r2SCAN+U run on Na2Mn(CO3)(PO4) (P21/m) finished: mean Na Bader volume = 8.5 Å³, mean Mn Bader volume = 8.4 Å³, mean C Bader volume = 3.4 Å³, mean P Bader volume = 2.8 Å³, mean O Bader volume = 16.2 Å³
r2SCAN+U run on Sr₂Co(BO₃)₂ (#12) finished: mean atomic volume = 11 Å^3/atom
r2SCAN+rVV10 run on BiInS₃ (#62) finished: mean atomic volume = 23 Å^3/atom
r2SCAN+U run on FeTiF₆ (#71) finished: mean atomic volume = 15 Å^3/atom
DFT-LDA run on BaIr₄Si₄ (#87), Sb dopant on a Si site, substituted fraction x = 1/12 (remark: doubtful: it includes the strain energy of another functional's geometry) finished: substitution energy E_sub = 2.6 eV
r2SCAN+rVV10 run on K5EuTaP4 (Cc) finished: electron effective mass mn* (density of states) = 2.7 m_0, Nc at room temperature = 1.1e+20 per cm³, ΔE to next CB (same spin) = 0.01 eV, energy of the opposite-spin conduction band minimum above the CBM = 0.03 eV, density of states effective mass of holes = 25 m_0, valence-band effective DOS at room temperature = 3.1e+21 per cm³
r2SCAN shifted to the HSE06 gap run on Ba₂RhNbO₆ (#225) finished: refractive index in the long-wavelength limit = 2.35, high-frequency dielectric constant = 5.52, 589 nm refractive index = 2.44, reciprocal dispersive power = 19, optical absorption edge at 1 μm⁻¹ (direct transitions only) = 3.35 eV, calculated absorption onset relative to the band gap = 0.53 eV
r2SCAN + SOC run on HfZrCo₂ (#225) finished: orbital moment of Zr for a-axis magnetisation = -0.026 μ_B, orbital moment of Co for a-axis magnetisation = 0.057 μ_B
r2SCAN+rVV10 run on Ti₅Pd (#65) finished: heat of formation = -0.2 eV atom⁻¹
r2SCAN meta-GGA run on Ca₂PdAu₆ (#164) finished: interband contribution to ε2 at 3 eV = 7.5, interband contribution to ε2 at 5 eV = 5.3
r2SCAN shifted to the HSE06 gap run on Ag₃CrO₄Cl (#129) finished: calculated absorption onset relative to the band gap = 0.54 eV, optical absorption edge at 10 μm⁻¹ (direct transitions only) = 2.96 eV, 589 nm absorption coefficient due to k-conserving transitions = 0.00 per μm, ideal PCE at 0.5 μm absorber thickness (direct transitions only) = 5.5 %
r2SCAN meta-GGA run on Mg2TiIr3 (Cmmm) finished: ⟨q_Bader⟩(Mg) = 1.62 e, ⟨q_Bader⟩(Ti) = 1.62 e, ⟨q_Bader⟩(Ir) = -1.62 e
r2SCAN meta-GGA run on RhCu₅Au₆ (#71) finished: interband contribution to ε2 at 0.5 eV = 83, interband contribution to ε2 at 0.75 eV = 38, interband contribution to ε2 at 1 eV = 36, interband contribution to ε2 at 1.25 eV = 34, interband contribution to ε2 at 1.5 eV = 23, interband contribution to ε2 at 2 eV = 15
HSE06 hybrid DFT run on MgZn₂Te₃ (#9) finished: calculated energy band gap = 2.5 eV
r2SCAN+U run on Rb₅Fe₃O₆ (#122) finished: m* of holes parallel to the (001) plane = 14 m_0, m*h,∥c = 5.8 m_0
spin-polarised G₀W₀@HSE06 (with r2SCAN+U's spin-orbit coupling added) run on CuAlCrO₄ (#15), start: HSE06 finished: Eg (HSE06+G0W0+SOC) = 3.50 eV, CBM spin splitting (G0W0+SOC, HSE06 starting point) = 2.20 eV, E(lowest empty d) − E_CBM (G₀W₀/HSE06 + SOC) = 0.00 eV
DFT-LDA run on Cu₃FeSe₂S₂ (#35), superlattice with 1/1 periodicity finished: heat of formation = -0.3 eV atom⁻¹
r2SCAN+rVV10 run on YZnPS (#166) finished: shear modulus of elasticity = 24.3 GPa, modulus of elasticity in tension = 61.8 GPa, ν = 0.27, density ρ = 4.15 g/cm³, bulk modulus −V(∂P/∂V) = 37.3 GPa, elastic anisotropy (universal index) = 2.5
r2SCAN meta-GGA run on FeTa₄S₈ (#194) finished: ρ × λ (worst axis) = 64.4 ×10⁻¹⁶ Ω m², current spin polarization = 16 %
vdW-DF2 run on LaGaSbBi (C2221) finished: calculated E_gap (HOMO-LUMO) = 0.000 eV
HSE06 hybrid DFT run on CsKLiH₃ (#11) finished: calculated minimum vertical gap between the valence and conduction bands = 4.01 eV, calculated band-gap energy (incl. SOC) = 3.90 eV
r2SCAN meta-GGA run on Heusler Co₂MnSi finished: density ρ = 7.64 g/cm³, DOS at EF = 0.28 per eV per atom
r2SCAN meta-GGA run on ScPdAs (#186) finished: solar absorptivity of the opaque material = 54 %, VLT (10 nm film) = 23 %, spectral width of the indefinite-permittivity range = 0.00 eV, average interband ε₂ between 800 and 2500 nm = 14
r2SCAN meta-GGA run on Ti5Ge2Bi (I4/mcm) finished: shear modulus of elasticity = 72.2 GPa, modulus of elasticity in tension = 182 GPa, ν = 0.26, density ρ = 7.11 g/cm³, bulk modulus −V(∂P/∂V) = 125 GPa, elastic anisotropy (universal index) = 0.20